Within r²SCAN, the orthorhombic Zr6O11 (010) surface (space group Pmm2) (Zr3O5 termination above Zr3O6, from the bulk band edges) is found to have a surface electron affinity of 2.40 eV.

the orthorhombic PbSnS3 (101) surface (space group Pnma) (Pb termination above a half layer of S, S, PbS and Sn, from the bulk band edges) was studied in r2SCAN+rVV10, where its surface electron affinity equals 3.39 eV.

the tetragonal ordered HgSe0.2Te0.8 (100) surface (space group I-4) (5.1 Å thick film) was studied in r²SCAN, where its surface electron affinity equals 3.46 eV.

The (101) surface of GeSb4S7 (space group P21/m) (ending in half a plane of S over half a plane of S and SbS, from the bulk band edges) was studied in r2SCAN+rVV10, where its surface electron affinity equals 4.50 eV.

Within HSE, the (001) surface of LiDyP4O12 (space group C2/c) (ending in half a plane of O over O, half a plane of O and P, from the bulk band edges) (remark: 4f levels left out) is found to have a surface electron affinity of 2.92 eV.

the rhombohedral Zn2FeAl3O8 (01-15) surface (space group R-3m) (a half layer of Al termination above 2 O, from the bulk band edges) was studied in r2SCAN+U, where its surface electron affinity equals 4.03 eV.

the monoclinic Na4P4O8N4H4·2H2O (100) surface (space group C2/c) (a half layer of Na2H2 termination above O, from the bulk band edges) was studied in HSE, where its surface electron affinity equals 0.26 eV.

the ordered Hf0.5Zr0.5O2 (100) surface (space group I41md) (O termination above HfZrO2, from the bulk band edges) was studied in HSE, where its surface electron affinity equals 2.98 eV.

The (110) surface of cubic YOF (space group F-43m) (ending in half a plane of YOF over YOF, from the bulk band edges) was studied in r²SCAN, where its surface electron affinity equals -0.03 eV.

Within HSE, the trigonal SrMn2Sb2 (20-21) surface (space group P-3m1) (a half layer of Sr termination above Mn, from the bulk band edges) is found to have a surface electron affinity of 2.66 eV.

Within HSE, the orthorhombic Sr2SnS4 (110) surface (space group Ama2) (S termination above 3 S, from the bulk band edges) is found to have a surface electron affinity of 3.51 eV.

Within r²SCAN, the orthorhombic BaBiO2Cl (101) surface (space group Cmcm) (O termination above BaBiCl, from the bulk band edges) is found to have a surface electron affinity of 1.41 eV.

The (001) surface of Sc2IrO6 (space group P42/mnm) (ending in Sc over 2 O, from the bulk band edges) was studied in HSE, where its surface electron affinity equals 3.53 eV.

Within HSE06+D3, a sheet of monoclinic InClBr2 (space group C2) (2-layer) is found to have a surface electron affinity of 4.00 eV.

the monoclinic Na2Li2HfO4 (001) surface (space group C2/m) (6.1 Å thick film) was studied in r²SCAN (remark: doubtful: two programs disagree under PBEsol), where its surface electron affinity equals 0.86 eV.

the tetragonal SrMnSbF (100) surface (space group P4/nmm) (SrMnSbF termination above SrMnSbF, from the bulk band edges) was studied in r²SCAN, where its surface electron affinity equals 2.71 eV.